| compound | space group | functional | remark | result |
|---|---|---|---|---|
| PbAl₂O₄ | Cm | GGA-PBE | - | unit cell volume (Z = 4) 396.5 Å³ |
| tausonite (SrTiO₃) | - | r²SCAN | - | cell volume 59.98 Å³; number of atoms in the cell 5 |
| TlAgCd₂Se₄ | I4̄2m | r²SCAN | - | unit cell volume (16 atoms) 464.3 Å³ |
| RbN₃ | P4/mmm | PET-MAD-S 1.6+D3(BJ) (machine-learned potential) | - | unit cell volume (Z = 1) 76.52 Å³ |
| Hf2Zr4C3N3 | C2/m | LDA | - | cell volume V (Z = 2) 286.1 Å³ |
| Zr₆Ta₂C₇ | Fm3̄m | r²SCAN | - | conventional cell volume 793.2 Å³; number of atoms in the cell 60; volume per atom 13.22 Å³ |
| TeBiCl | P3m1 | PBEsol+D3 | doubtful: it relaxed to a cell whose proportions differ from the given one's by over 8% | cell volume V (3 atoms) 91.12 Å³; volume per atom 30.37 Å³ |
| YScAs2 | R-3m | SCAN+rVV10 | - | conventional cell volume (hexagonal axes, 12 atoms) 267.9 Å³ |
| WTe₃ | Cmcm | BEEF-vdW | - | volume of the conventional unit cell 434.6 Å³; number of formula units Z 4 |
| LaLuMg₂ | Fm3̄m | r²SCAN | - | conventional cell volume (Z = 4) 456.5 Å³ |
| Cs4CdHgTe4 | I222 | r²SCAN | - | cell volume V (20 atoms) 934.2 Å³ |
| Na₂HgBr₄ | Cmmm | PET-OMat-S (machine-learned potential) | - | cell volume (Z = 2) 435.9 Å³ |
| HgScTc₂O₈ | P3̄m1 | r²SCAN+rVV10 | - | conventional cell volume (Z = 1) 221.0 Å³ |
| BaPdO3 | C2/m | GGA-PBEsol | - | cell volume V 292.3 Å³; number of formula units Z 4; volume per atom 14.61 Å³ |
| Ni4SiP | Pmn21 | r²SCAN | - | volume of the conventional unit cell 132.2 Å³; number of formula units Z 2 |
| NbRuS₄ | C2/c | r²SCAN+rVV10 | - | volume of the unit cell (48 atoms) 899.5 Å³ |
| Na₂CeAcSe₄ | P2/m | r²SCAN+rVV10 | - | cell volume V 229.7 Å³; number of formula units Z 1 |
| Rb₂SrSn₂Se₄ | C2/m | GGA-PBEsol | - | cell volume 580.0 Å³; number of formula units Z 2 |
| Ta₂MnOs | P4/mmm | r²SCAN | - | unit cell volume 60.26 Å³; number of formula units Z 1; volume per atom 15.06 Å³ |
| CO₂ | Pbcn | MACE-MPA-0+D3(BJ) (machine-learned potential) | - | conventional cell volume 209.8 Å³; number of formula units Z 4 |
| W₄FeCoB₄ | C2/m | GGA-PBE | - | cell volume (Z = 2) 207.3 Å³ |
| K2C2 | Pnma | r²SCAN | - | cell volume V 381.3 Å³; number of formula units Z 4; volume per atom 23.83 Å³ |
| CoAgCu₆ | Pmm2 | r²SCAN | - | unit-cell volume (8 atoms) 97.98 Å³; volume per atom 12.25 Å³ |
| Zr₃Cd | Pm3̄m | PET-OMat-S (machine-learned potential) | - | unit cell volume (4 atoms) 88.49 Å³ |
| RuPSe | P2₁/c | PET-OMAD-S (machine-learned potential) | - | volume of the conventional unit cell (Z = 4) 192.3 Å³ |
| K2PbHgCl6 | R3 | r²SCAN | - | conventional cell volume (hexagonal axes) 923.1 Å³; number of formula units Z 3 |
| Na₃V₅O₁₄ | P31m | r²SCAN | - | cell volume 307.6 Å³; number of atoms in the cell 22; volume per atom 13.98 Å³ |
| Fe₂Al₃Si | Fd3̄m | BEEF-vdW | - | cell volume V (96 atoms) 1241 Å³ |
| Si | P6₃/mmc | SevenNet-l3i5 (machine-learned potential) | - | cell volume V 57.88 Å³; number of atoms in the cell 4; volume per atom 14.47 Å³ |
| La₃Ag₃Al₂ | P4/mmm | r²SCAN | - | volume of the conventional unit cell (Z = 1) 199.4 Å³ |
| Nb₆V₄CrFe | C2/m | vdW-DF2 | - | volume of the unit cell 388.9 Å³; number of atoms in the cell 24; volume per atom 16.21 Å³ |
| Ba₃Sn₂O₇ | Cmmm | rigid-ion Morse (force field) | - | volume of the unit cell (Z = 2) 360.3 Å³; volume per atom 15.01 Å³ |